Simulation summary

When iron chromite (FeCr2O4) (space group Cmcm) is calculated with r²SCAN+U, the distance to the next valence band of its spin is 0.00 eV.
We ran r²SCAN+U on Co3K2O6 (space group C2) and found that its distance to the next valence band of its spin is 0.04 eV.
We ran r²SCAN+U on Ba2Fe2O5 (space group C2/c) and found that its distance to the next valence band of its spin is 0.03 eV.
We ran r2SCAN on GdAmV2O8 (space group I-4m2) and found that its distance to the next valence band of its spin is 0.09 eV.
We ran r²SCAN+U+rVV10 on SrPb2CrCl8 (space group P2/m) and found that its distance to the next valence band of its spin is 0.98 eV.
We ran r2SCAN on CaCuCmO3Cl (space group P4/nmm) and found that its distance to the next valence band of its spin is 0.00 eV.
When Li2HgMnCl6 (space group R3) is calculated with r²SCAN+U, the distance to the next valence band of its spin is 0.08 eV.
We ran r²SCAN+rVV10 on La3S8Tl3U (space group R-3m) and found that its distance to the next valence band of its spin is 0.04 eV.